Ba2ZrNbO6 [Fm-3m, no. 225] by DFT-LDA (remark: without LO-TO splitting) -> top zone-centre optical mode 790 cm⁻¹